the Y$_{5}$Si$_{3}$–Si(111) interface, with Pt segregation was studied in r2SCAN, where its interface energy equals -0.36 J/m².